Calculated properties

| crystal | space group | theory | S (undoped, 300 K) [μV K⁻¹] | S (undoped, 600 K) [μV K⁻¹] | S (undoped, 900 K) [μV K⁻¹] |
|---|---|---|---|---|---|
| tetragonal BaMgSi | No. 129 | HSE06 with spin–orbit coupling | 14 | 23 | 28 |